First-principles data

tetragonal CuV7 (space group I4/mmm, No. 139)
functional: MACE-MPA-0 (machine-learned potential)
volume of the unit cell: 209.6 Å³
number of atoms in the cell: 16

cubic MgSr (space group Pm-3m, No. 221)
functional: r2SCAN
volume of the unit cell (2 atoms): 73.94 Å³

tetragonal La2AcO4Br (space group P4/mmm, No. 123)
functional: SevenNet-l3i5 (machine-learned potential)
volume of the unit cell (Z = 1): 169.4 Å³
volume per atom: 21.18 Å³

MnP-type iridium monosilicide (space group Pnma, No. 62)
functional: BLYP
volume of the unit cell: 123.4 Å³
number of formula units Z: 4

inverse Heusler GaCoFe2
functional: r²SCAN+rVV10
volume of the unit cell: 185.9 Å³
number of atoms in the cell: 16

tetragonal Al5Ag2Ti (space group I4/mmm, No. 139)
functional: MACE-MPA-0 (machine-learned potential)
volume of the unit cell: 256.9 Å³
number of formula units Z: 2

orthorhombic RuV3 (space group Immm, No. 71)
functional: optPBE-vdW
volume of the unit cell (8 atoms): 107.4 Å³
volume per atom: 13.42 Å³

hexagonal Y3LiSiS7 (space group P6_3, No. 173)
functional: r2SCAN
volume of the unit cell: 479.8 Å³
number of formula units Z: 2
volume per atom: 19.99 Å³